Computed values

Ag(111) in contact with WSi2(001) | r2SCAN+rVV10 | work of separation: 2.18 J/m² | work of adhesion (at most twice the metal's surface energy): 2.18 J/m² | contact angle: 41 degrees | spacing: 2.18 Å